Tl4HfS4 (space group P-1) was studied in r2SCAN+rVV10, where its ⟨V_Bader⟩(Tl) equals 29.6 Å³, its ⟨V_Bader⟩(Hf) equals 12.5 Å³ and its ⟨V_Bader⟩(S) equals 26.1 Å³.
Within DFT (r2SCAN), Ir2Cu2Zn5 (space group P-1) is found to have a ⟨V_Bader⟩(Ir) of 19.1 Å³, a ⟨V_Bader⟩(Cu) of 12.1 Å³ and a ⟨V_Bader⟩(Zn) of 11.3 Å³.
Within r2SCAN+rVV10, ScThI6 (space group P-31m) is found to have a ⟨V_Bader⟩(Sc) of 12.5 Å³, a ⟨V_Bader⟩(Th) of 23.3 Å³ and a ⟨V_Bader⟩(I) of 49.7 Å³.
La3Pd2Si3 (space group Cmcm) was studied in DFT (r2SCAN), where its ⟨V_Bader⟩(La) equals 22.7 Å³, its ⟨V_Bader⟩(Pd) equals 23.3 Å³ and its ⟨V_Bader⟩(Si) equals 24.3 Å³.
SrAg3Rh4O12 (space group Im-3) was studied in DFT (r2SCAN), where its ⟨V_Bader⟩(Ag) equals 13.4 Å³, its ⟨V_Bader⟩(Sr) equals 14.0 Å³, its ⟨V_Bader⟩(Rh) equals 11.0 Å³ and its ⟨V_Bader⟩(O) equals 10.1 Å³.
Within DFT (r2SCAN), YAgZn17 (space group R3m) is found to have a ⟨V_Bader⟩(Y) of 16.0 Å³, a ⟨V_Bader⟩(Ag) of 20.9 Å³ and a ⟨V_Bader⟩(Zn) of 15.1 Å³.
Within DFT (r2SCAN), ordered Cs0.25Rb0.5K0.25Au (space group R-3m) is found to have a ⟨V_Bader⟩(Cs) of 34.5 Å³, a ⟨V_Bader⟩(Rb) of 26.9 Å³, a ⟨V_Bader⟩(K) of 21.7 Å³ and a ⟨V_Bader⟩(Au) of 41.6 Å³.
Within DFT (r2SCAN), La6Pd2Au (space group Immm) is found to have a ⟨V_Bader⟩(La) of 29.0 Å³, a ⟨V_Bader⟩(Pd) of 28.3 Å³ and a ⟨V_Bader⟩(Au) of 38.9 Å³.